DFT results

At the HSE (32% exact exchange) level, Al48N48:Sn at a strain of +1% shows an energy over the unstrained binaries of -2 meV per cation.